Computed values

formula & space group & case & method & remark & result \\
\hline
monoclinic BiCuGe2S6 & C2/c & - & r2SCAN with spin–orbit coupling & - & valence spin splitting 0.00 meV; valence spin splitting coefficient α 0.00 eV Å; conduction spin splitting 0.00 meV; conduction spin splitting coefficient α 0.00 eV Å \\
monoclinic Sr2CoNpO6 & P2_1/c & - & r2SCAN+U & - & other spins edge below the valence band top 0.10 eV; other spins edge above the conduction band bottom 0.18 eV \\
orthorhombic ScVO4 & Cmcm & F_O, site 8f at 0 0.24 0.04, in the growth that favours it most & r2SCAN with HSE06 band edges & further charges may be stable & formation energy with Fermi level in mid gap 0.02 eV \\
orthorhombic Ga2Sb4N3As3 & Pmm2 & - & revTPSS & - & calculated band gap 0.00 eV \\
Rb2CuCr4O14·2H2O & P-1 & - & r²SCAN & - & mean phonon frequency (Rb) 71 cm-1; mean phonon frequency (Cu) 193 cm-1; mean phonon frequency (Cr) 431 cm-1; mean phonon frequency (O) 431 cm-1; mean phonon frequency (H) 1662 cm-1 \\
Li2Cu2NpSe4 & C2/m & - & r²SCAN & - & formation energy -1.09 eV per atom \\
tetragonal AlCrO4F & P4/n & - & r2SCAN+rVV10 & - & calculated least direct gap 2.59 eV \\
trigonal NiS2O6F2 & P-3 & - & r2SCAN+U+rVV10 & - & barrier to sliding 5.04 meV/Å² \\
tetragonal Sr5Pb3F & I4/mcm & - & r²SCAN & - & mean Bader basin volume (Sr) 22.7 Å³; mean Bader basin volume (Pb) 57.9 Å³; mean Bader basin volume (F) 16.7 Å³ \\
orthorhombic CdGeAsP & I2_12_12_1 & - & r²SCAN & - & mean Bader charge (Cd) 0.60 e; mean Bader charge (Ge) 0.66 e; mean Bader charge (As) -0.55 e; mean Bader charge (P) -0.71 e \\
tetragonal CaPdP & I4_1md & - & r²SCAN & - & formation energy -1.13 eV per atom \\
cubic YScRuPd & F-43m & - & r²SCAN & - & states at the Fermi level per eV per atom of its element (Y 4d) 0.32; states at the Fermi level per eV per atom of its element (Sc 3d) 0.32; states at the Fermi level per eV per atom of its element (Ru 4d) 0.29; states at the Fermi level per eV per atom of its element (Pd 4d) 0.22 \\
cubic Mn2FeSi & F-43m & - & HSEsol & doubtful & calculated band gap 0.00 eV \\
trigonal BaCaCu2P2 & P-3m1 & - & AM05 & doubtful: it includes the strain energy of another functional's geometry & formation energy -0.80 eV per atom \\
triclinic C30H20Cd3N14S12 & P-1 & - & HSE & - & calculated least direct gap 2.90 eV; calculated band gap with spin-orbit coupling 2.90 eV \\
triclinic Pd4Ge & P-1 & - & r²SCAN & - & elastic constant (C11) 218 GPa; elastic constant (C12) 137 GPa; elastic constant (C13) 142 GPa; elastic constant (C22) 198 GPa; elastic constant (C23) 132 GPa; elastic constant (C33) 247 GPa \\
triclinic CuRuF6 & P-1 & at 300 K & r²SCAN & - & median speed (heat carriers along the best direction) 2.5 km/s; median lifetime (heat carriers along the best direction) 6.6 ps \\
tetragonal Zr8W & I4/mmm & - & GGA-PBEsol & - & density of states within about 0.2 eV of the Fermi level 1.507 states/eV per atom \\
Cs2CaPuBr6 & Fm-3m & - & r2SCAN+rVV10 & - & energy above hull 29 meV/atom; cohesive energy 3.70 eV/atom; density 4.47 g/cm³ \\
orthorhombic CaCu2O4 & Pmna & - & r²SCAN & - & hole Frohlich coupling 1.78; hole polaron binding 92 meV; mean longitudinal polar phonon 50 meV \\
TaMoB & P4/mbm & - & r²SCAN & - & shear modulus 169 GPa; Young's modulus 421 GPa \\
Cs3Nb2I9 & P63/mmc & - & r2SCAN+rVV10 & - & gap slope with pressure -37.2 meV/GPa; calculated gap slope with log volume 0.54 eV; calculated least direct gap slope with log volume 0.45 eV; log moment slope with log volume 0.22; hydrostatic bulk modulus 14.6 GPa \\
mackinawite (FeS) & P4/nmm & at 300 K & r2SCAN+rVV10 & - & lattice thermal conductivity within one 100 nm grain (a) 9.6 W/(m K); lattice thermal conductivity within one 100 nm grain (b) 9.6 W/(m K); lattice thermal conductivity within one 100 nm grain (c) 1.0 W/(m K) \\
GdCo12B6 & R-3m & - & r²SCAN & - & density 8.29 g/cm³; energy above competing phases 13 meV/atom; cohesive energy 5.40 eV/atom; states at Fermi level 0.58 per eV per atom \\